{"formula": "CrSc2Tl3Se6", "sg": "C2/m, #12", "xc": "r²SCAN+rVV10", "hole effective mass mh* normal to the (001) plane [m0]": 0.14, "hole effective mass along the a axis [m0]": 0.55, "hole eff. mass (b direction) [m0]": 0.56}
{"formula": "C17H15ClO2S", "sg": "P-1, #2", "xc": "r²SCAN+rVV10", "mh* (14° from b) [m0]": 6.9, "hole mass 18° off the bc-plane normal [m0]": 8.6}
{"formula": "InBiF6", "sg": "R-3, #148", "xc": "DFT-r2SCAN", "effective mass of holes in the a–b plane [m0]": 2.1, "hole mass parallel to the c-axis [m0]": 1.4}
{"formula": "In2K2Rb4O5", "sg": "C2/m, #12", "xc": "DFT-r2SCAN", "hole mass parallel to the c-axis [m0]": 0.71, "hole eff. mass (b direction) [m0]": 23, "effective hole mass mh along the reciprocal axis a* [m0]": 24}